DFT results

SevenNet-l3i5 (machine-learned potential) run on Cu2HgSnSe4 (space group No. 82) finished: volume of the unit cell (16 atoms) = 408.2 Å³
PBE+D3(BJ) run on 1T-SnSSe finished: volume of the unit cell (Z = 1) = 71.75 Å³
r2SCAN run on zinc-blende ZnS finished: volume of the unit cell = 156.3 Å³, number of atoms in the cell = 8
PET-OMat-S (machine-learned potential) run on ZnSi (space group P21/m) finished: volume of the unit cell = 73.71 Å³, number of atoms in the cell = 4
r2SCAN run on RhRuS4 (space group No. 14) finished: volume of the unit cell = 183.0 Å³, number of atoms in the cell = 12, volume per atom = 15.25 Å³
r2SCAN run on ScZrTaB6 (space group P-6m2) finished: volume of the unit cell (9 atoms) = 87.12 Å³
PBEsol run on NaHF2 (space group Pnnm) finished: volume of the unit cell = 89.81 Å³, number of formula units Z = 2
GFN1-xTB (tight binding) run on RuCo3NiSi10 (space group Cm) finished: volume of the unit cell (30 atoms) = 432.3 Å³, volume per atom = 14.41 Å³
PET-OMat-S (machine-learned potential) run on In2Al3N5 (space group No. 5) finished: volume of the unit cell = 250.7 Å³, number of formula units Z = 2
HSE06 run on Ba3Sr3ZrO8 (space group C2/m) finished: volume of the unit cell (30 atoms) = 573.0 Å³
PBEsol run on Co3NiSi4 (space group No. 146) finished: volume of the unit cell (hexagonal axes) = 255.8 Å³, number of atoms in the cell = 24, volume per atom = 10.66 Å³
optB86b-vdW run on As2Te2Se (space group No. 166) finished: volume of the unit cell (hexagonal axes) = 398.4 Å³, number of formula units Z = 3, volume per atom = 26.56 Å³
r2SCAN run on MgHf2Au6 (space group No. 12) finished: volume of the unit cell = 327.6 Å³, number of formula units Z = 2
r2SCAN run on MnNi3Pt12 (space group No. 123) finished: volume of the unit cell (Z = 1) = 231.4 Å³
PBEsol run on MgTaRh2 (space group No. 123) finished: volume of the unit cell (4 atoms) = 61.39 Å³
PBEsol run on Sr3SeTeS (space group No. 12) (remark: doubtful: it relaxed to a cell whose proportions differ from the given one's by over 8%) finished: volume of the unit cell = 738.2 Å³, number of formula units Z = 4
r2SCANh run on Mg8Ga15AlSi8As32 (space group No. 82) finished: volume of the unit cell (128 atoms) = 2941 Å³
PET-MAD-S 1.6 (machine-learned potential) run on CuCd2GaTe4 (space group No. 82) finished: volume of the unit cell = 496.6 Å³, number of atoms in the cell = 16
PBEsol run on BaMg2Te3 (space group Immm) finished: volume of the unit cell (Z = 2) = 386.1 Å³
PBE run on Ge5Si3C2 (space group No. 8) finished: volume of the unit cell = 348.9 Å³, number of formula units Z = 2, volume per atom = 17.44 Å³
r2SCAN+rVV10 run on C14H14N2O4Zn (space group No. 2) finished: volume of the unit cell (Z = 2) = 656.6 Å³, volume per atom = 9.380 Å³
PBEsol run on Ti2PdNiGa4 (space group Amm2) finished: volume of the unit cell = 235.0 Å³, number of atoms in the cell = 16
PBEsol run on ordered ZnS0.5Se0.5 (space group No. 156) finished: volume of the unit cell = 83.21 Å³, number of atoms in the cell = 4, volume per atom = 20.80 Å³
PBE run on CaSrTi2O6 (space group No. 123) finished: volume of the unit cell = 119.6 Å³, number of formula units Z = 1, volume per atom = 11.96 Å³
TPSS run on YNb2Al4 (space group No. 139) finished: volume of the unit cell = 257.9 Å³, number of atoms in the cell = 14
rev-vdW-DF2 run on SiC (space group P3m1) finished: volume of the unit cell = 66.56 Å³, number of formula units Z = 3, volume per atom = 11.09 Å³
LDA run on Sn6SiGeO16 (space group No. 47) finished: volume of the unit cell = 264.8 Å³, number of formula units Z = 1, volume per atom = 11.03 Å³
PBE run on ilmenite TiFeO3 (space group R-3) finished: volume of the unit cell (hexagonal axes) = 315.3 Å³, number of atoms in the cell = 30
GFN1-xTB (tight binding) run on CSi11 (space group No. 25) finished: volume of the unit cell (Z = 1) = 238.4 Å³
r2SCAN run on CoOs2P6 (space group No. 2) finished: volume of the unit cell = 256.3 Å³, number of formula units Z = 2
MACE-MPA-0 (machine-learned potential) run on InLiMoO4 (space group No. 8) finished: volume of the unit cell (Z = 4) = 547.9 Å³
HISS run on Al5P3BiSb (space group No. 160) finished: volume of the unit cell (hexagonal axes) = 717.7 Å³, number of atoms in the cell = 30